Calculated properties

| crystal | space group | case | theory | remark | electron effective mass [m0] |
|---|---|---|---|---|---|
| triclinic C8H12ClCu | P-1, triclinic | - | r²SCAN+rVV10 | - | 3.50 |
| rhombohedral Na3Sc3UTe8 | R-3m, rhombohedral | - | r²SCAN+rVV10 | - | 3.40 |
| pyrite-type NiSe2 | Pa-3 | - | r2SCAN | - | 1.80 |
| Al2PSb | I-42d | -2.4% uniaxial strain along [100] | HSE06 | - | 0.33 |
| cubic ScUF6 | Fm-3m, cubic | - | r²SCAN+U | - | 2.80 |
| Cs3NaAg2As2 | Pm | - | r²SCAN+rVV10 | - | 0.45 |
| rhombohedral Sb2SeBr | R-3m, rhombohedral | - | r²SCAN+rVV10 | - | 0.25 |
| triclinic C20H20CoN2O8 | P-1, triclinic | - | r²SCAN+rVV10 | - | 3.60 |
| scheelite-type NaLaW2O8 | I-4, tetragonal | - | r2SCAN | - | 2.40 |
| tetragonal SrB2S4 | I4/m, tetragonal | - | HSE06 | - | 0.46 |
| orthorhombic CsMoF6 | Immm, orthorhombic | - | r²SCAN+U | - | 42.00 |
| triclinic C4Br4S3 | P-1, triclinic | -1.5% biaxial strain in the (010) plane | r²SCAN+D3(BJ) | doubtful | 1.38 |